Computed values

According to r2SCAN, harmonic, at constant volume, PbBiOF3 (space group P4/nmm) has a harmonic heat capacity at 298 K by r2SCAN of 138.0 J/(mol K).
At the r2SCAN, harmonic, at constant volume level, Rb2ScSbSe4 (space group R-3m) shows a harmonic heat capacity at 298 K by r2SCAN of 193.6 J/(mol K).
According to r2SCAN, harmonic, at constant volume, K4Ta2Se9 (space group P-1, #2) has a harmonic heat capacity at 298 K by r2SCAN of 360 J/(mol K).
According to r2SCAN, harmonic, at constant volume, DyNiIn (space group P-62m, #189) (element: Ni) has a harmonic heat capacity at 298 K by r2SCAN of 72.6 J/(mol K).
According to r2SCAN+rVV10, harmonic, at constant volume, ordered ZnTe0.25Se0.75 (space group R3m, #160) has a harmonic heat capacity at 298 K by r2SCAN of 47.4 J/(mol K).
At the r2SCAN, harmonic, at constant volume level, α-ThSi2-type lanthanum disilicide (LaSi2) (space group I4_1/amd, #141) shows a harmonic heat capacity at 298 K by r2SCAN of 68.1 J/(mol K).
According to r2SCAN, harmonic, at constant volume, BaLaPd6 (space group P4/mmm, #123) has a harmonic heat capacity at 298 K by r2SCAN of 196.0 J/(mol K).
At the r2SCAN+rVV10, harmonic, at constant volume level, Nb4Pt4In3Ga (space group P-43m, #215) shows a harmonic heat capacity at 298 K by r2SCAN of 283 J/(mol K).
According to r2SCAN+rVV10, harmonic, at constant volume, Ag2SnSe2S (space group Cmc2_1, #36) (element: Ag) has a harmonic heat capacity at 298 K by r2SCAN of 142.8 J/(mol K).
According to r2SCAN+rVV10, harmonic, at constant volume, Ba2La2Se5 (space group Cmce, #64) has a harmonic heat capacity at 298 K by r2SCAN of 218.7 J/(mol K).
According to r2SCAN, harmonic, at constant volume, CsBaP (space group Pnma, #62) (element: Ba) has a harmonic heat capacity at 298 K by r2SCAN of 72.9 J/(mol K).
At the r2SCAN, harmonic, at constant volume level, Sr2ZnSi3 (space group Fmmm) shows a harmonic heat capacity at 298 K by r2SCAN of 136.8 J/(mol K).
At the r2SCAN+rVV10, harmonic, at constant volume level, ScWOs (space group Cmcm, #63) shows a harmonic heat capacity at 298 K by r2SCAN of 70.8 J/(mol K).
According to r2SCAN, harmonic, at constant volume, Co16Al15B (space group Fm-3m) (element: B) has a harmonic heat capacity at 298 K by r2SCAN of 678 J/(mol K).
At the r2SCAN, harmonic, at constant volume level, Zr4N5 (space group C2/m) shows a harmonic heat capacity at 298 K by r2SCAN of 172.8 J/(mol K).
At the r2SCAN, harmonic, at constant volume level, Ti3Ni11H2 (space group Cmmm, #65) shows a harmonic heat capacity at 298 K by r2SCAN of 339 J/(mol K).
At the r2SCAN, harmonic, at constant volume level, hexagonal InGaO3 (space group P63/mmc) shows a harmonic heat capacity at 298 K by r2SCAN of 95.5 J/(mol K).
According to r2SCAN, harmonic, at constant volume, perovskite Sc3AlN has a harmonic heat capacity at 298 K by r2SCAN of 106.0 J/(mol K).
At the r2SCAN+rVV10, harmonic, at constant volume level, Cu2HgTeI2 (space group Cmc2_1, #36) shows a harmonic heat capacity at 298 K by r2SCAN of 146.4 J/(mol K).
According to r2SCAN, harmonic, at constant volume, NaTl2ScF6 (space group Fm-3m) has a harmonic heat capacity at 298 K by r2SCAN of 225 J/(mol K).
According to r2SCAN+rVV10, harmonic, at constant volume, SiTe2 (silicon ditelluride) (space group R3, #146) has a harmonic heat capacity at 298 K by r2SCAN of 69.0 J/(mol K).
At the r2SCAN, harmonic, at constant volume level, Ti3O4 (space group Pnma) shows a harmonic heat capacity at 298 K by r2SCAN of 125.3 J/(mol K).
At the r2SCAN, harmonic, at constant volume level, inverse perovskite barium lithium fluoride (LiBaF3) shows a harmonic heat capacity at 298 K by r2SCAN of 109.0 J/(mol K).
According to r2SCAN+rVV10, harmonic, at constant volume, La4ZnTe3 (space group Pm-3m, #221) (element: Zn) has a harmonic heat capacity at 298 K by r2SCAN of 195.2 J/(mol K).